Simulation summary

## Ti$_{2}$W$_{2}$C$_{3}$ (titanium tungsten carbide) [No. 12]
DFT (r2SCAN) results
Ti–C nearest-neighbor distance: 2.10 angstrom
W–C nearest-neighbor distance: 2.10 angstrom